Computed values

| crystal | space group | case | theory | remark | result |
|---|---|---|---|---|---|
| PtOF<sub>2</sub> | Pca2<sub>1</sub> | hole carriers | HSE06 with spin–orbit coupling | The holes are so heavy that they may hop rather than move in bands, which the calculation assumes | thermopower at 300 K for a doping level of 1e+18 cm⁻³ 715 μV/K; thermopower at 300 K for a doping level of 1e+19 cm⁻³ 517 μV/K; thermopower at 300 K for a doping level of 1e+20 cm⁻³ 320 μV/K; thermopower at 300 K for a doping level of 1e+21 cm⁻³ 133 μV/K |
| chromium diarsenide | C2/m | - | r2SCAN | - | average partial charge on chromium by Bader partitioning 0.91 e; average partial charge on arsenic by Bader partitioning -0.45 e |
| GaLiK<sub>2</sub>Sb<sub>2</sub> | Ibam | - | r²SCAN+rVV10 shifted to the HSE06 gap | - | theoretical excess of the optical onset over the energy gap 0.61 eV; E<sub>onset</sub> (direct absorption, α = 10/μm) 2.17 eV; 589 nm absorption coefficient due to k-conserving transitions 8.5 per μm; limiting efficiency of a 0.5-micrometre-thick solar cell based on the direct absorption spectrum 16.4 % |
| Ga<sub>2</sub>Ru<sub>5</sub>Hf<sub>2</sub> | P-3m1 | - | r2SCAN | - | shear elastic modulus 99 GPa; Young's modulus 257 GPa |
| non-crystalline As<sub>31</sub>Sb<sub>29</sub>Se<sub>40</sub> | - | - | r²SCAN with HSE06's shift | a learned potential made the glass; this method failed a lab check: Tauc gap, between like materials | theoretical E<sub>Tauc</sub> 1.05 eV |
| NiRu<sub>4</sub>Nb<sub>3</sub> | I4/mmm | - | PET-OMat-S (machine-learned potential) | - | formation enthalpy -0.15 eV per atom |
| Pd<sub>4</sub>Ce<sub>2</sub>LaGe<sub>2</sub>Si<sub>2</sub> | Immm | - | r2SCAN | - | V<sub>zz</sub>(La) 2.28 ×10²¹ V/m²; electric field gradient asymmetry η at the lanthanum nucleus 0.43; abs(C<sub>Q</sub>) for La 11.3 MHz; highest NQR transition frequency for La 2.38 MHz; V<sub>zz</sub>(Ge) 7.39 ×10²¹ V/m²; electric field gradient asymmetry η at the germanium nucleus 0.18 |
| NbCoGe<sub>2</sub> | P4/nmm | (100) slab, 5.5 Å slab | HSE06 | - | DOS near E<sub>F</sub> (about ±0.2 eV) 0.390 states/eV per atom |